First-principles data

- P2Te5 [Fdd2]: DFT-LDA (remark: without LO-TO splitting) highest Γ-point phonon frequency 303 cm^-1